{"compound": "tetragonal BaSrCaWO6", "space_group": "I-4", "method": "MACE-MPA-0 (machine-learned potential)", "volume of the unit cell (20 atoms) [Å³]": 298.7}